Calculated properties

Calculations on a trinickel boride/SiGe(110) Schottky junction with r2SCAN meta-GGA yield an interface energy of 0.47 J/m².
Calculations on Nb5Si3 on AlN(000-1) with r2SCAN meta-GGA yield an interface energy of 2.73 J/m².
With r2SCAN meta-GGA, we obtain for an IrSn2/O-terminated diamond(001) Schottky junction an interface energy of -0.89 J/m².
With r2SCAN meta-GGA, we obtain for a diplatinum silicide/silicon(001) Schottky junction, with interfacial Mo an interface energy of 0.720 J/m².